r²SCAN gives Ca5PdZn4 (P4/mmm) a ρλ along the worst axis of 16.0 ×10⁻¹⁶ Ω m².

r²SCAN gives tetragonal GaIn2Zn2 (P4/mbm, no. 127) a ρλ along the worst axis of 8.97 ×10⁻¹⁶ Ω m².

r²SCAN predicts that Ba8RhAu3 (C222) has a ρλ along the worst axis of 68.6 ×10⁻¹⁶ Ω m².

r²SCAN gives Pd2AlSn4 (R-3m) a ρλ along the worst axis of 16.3 ×10⁻¹⁶ Ω m².

r²SCAN gives monoclinic Co2La4Ni5 (P2/m, no. 10) a ρλ along the worst axis of 44.5 ×10⁻¹⁶ Ω m².

r²SCAN+U predicts that In2CrF4 (I4/mmm) has a ρλ along the worst axis of 58.1 ×10⁻¹⁶ Ω m² and a spin polarization of the current of 46 %.

r²SCAN predicts that Sc2IrSi3 (Cm) has a ρλ along the worst axis of 23.3 ×10⁻¹⁶ Ω m².

r²SCAN gives tetragonal Ni6TiZn (P4/mmm, no. 123) a ρλ along the worst axis of 13.6 ×10⁻¹⁶ Ω m² and a spin polarization of the current of -4 %.

r²SCAN predicts that orthorhombic CoNiPd14 (Amm2, no. 38) has a ρλ along the worst axis of 13.7 ×10⁻¹⁶ Ω m² and a spin polarization of the current of 31 %.

r²SCAN+rVV10 predicts that La8Sb3Te4S (R-3m) has a ρλ along the worst axis of 30.8 ×10⁻¹⁶ Ω m².

r²SCAN gives orthorhombic LaRuY2 (Pnma, no. 62) a ρλ along the worst axis of 36.0 ×10⁻¹⁶ Ω m² and a spin polarization of the current of 4 %.

r²SCAN+rVV10 gives La6P2SeS3 (C2/m) a ρλ along the worst axis of 23.1 ×10⁻¹⁶ Ω m².

r²SCAN predicts that hexagonal Ca3Ga3PtSi2 (P-62m, no. 189) has a ρλ along the worst axis of 32.8 ×10⁻¹⁶ Ω m².

r²SCAN gives tetragonal CCoSiU (P4/nmm, no. 129) a ρλ along the worst axis of 428 ×10⁻¹⁶ Ω m².

r²SCAN predicts that Ca2Ag2F7 (C2/m) has a ρλ along the worst axis of 736 ×10⁻¹⁶ Ω m² and a spin polarization of the current of -100 %.

r²SCAN+rVV10 predicts that orthorhombic SnTe3 (Cmcm, no. 63) has a ρλ along the worst axis of 47.8 ×10⁻¹⁶ Ω m².

r²SCAN predicts that tetragonal MnRh2Ta (I4/mmm, no. 139) has a ρλ along the worst axis of 76.9 ×10⁻¹⁶ Ω m².

r²SCAN gives tetragonal AuBa4Mg3 (P4/mmm, no. 123) a ρλ along the worst axis of 19.9 ×10⁻¹⁶ Ω m².

r²SCAN predicts that tetragonal CoIn5Tm (P4/mmm, no. 123) has a ρλ along the worst axis of 26.7 ×10⁻¹⁶ Ω m².

r²SCAN predicts that tetragonal Ni2PdTa (I4/mmm, no. 139) has a ρλ along the worst axis of 15.7 ×10⁻¹⁶ Ω m².

r²SCAN predicts that MnAl3 (Pmmn) has a ρλ along the worst axis of 82.6 ×10⁻¹⁶ Ω m².

r²SCAN predicts that orthorhombic Ir5NiZr6 (Immm, no. 71) has a ρλ along the worst axis of 19.2 ×10⁻¹⁶ Ω m².

r²SCAN predicts that tetragonal Hf4Ru5Ta (P4/mmm, no. 123) has a ρλ along the worst axis of 31.9 ×10⁻¹⁶ Ω m².

r²SCAN predicts that orthorhombic NiS4Y6 (Cmcm, no. 63) has a ρλ along the worst axis of 47.0 ×10⁻¹⁶ Ω m² and a spin polarization of the current of 2 %.

r²SCAN predicts that D019 Mg3Y has a ρλ along the worst axis of 16.3 ×10⁻¹⁶ Ω m².

r²SCAN+rVV10 predicts that tetragonal Ge2Ni11Se4 (P4mm, no. 99) has a ρλ along the worst axis of 353 ×10⁻¹⁶ Ω m² and a spin polarization of the current of 1 %.

r²SCAN+rVV10 predicts that trigonal IrNi2Te6 (P-31m, no. 162) has a ρλ along the worst axis of 27.7 ×10⁻¹⁶ Ω m².

r²SCAN predicts that orthorhombic CuGaMgRh (Pmmm, no. 47) has a ρλ along the worst axis of 14.9 ×10⁻¹⁶ Ω m².

r²SCAN predicts that tetragonal CrPt2Rh (P4/mmm, no. 123) has a ρλ along the worst axis of 5.78 ×10⁻¹⁶ Ω m² and a spin polarization of the current of 36 %.

r²SCAN predicts that monoclinic GaZn11Zr (C2/m, no. 12) has a ρλ along the worst axis of 18.8 ×10⁻¹⁶ Ω m².

r²SCAN gives Tl2AgF6 (P42/mnm) a ρλ along the worst axis of 70.6 ×10⁻¹⁶ Ω m².

r²SCAN gives tetragonal Au3Hf4Mo (P4/mmm, no. 123) a ρλ along the worst axis of 14.8 ×10⁻¹⁶ Ω m².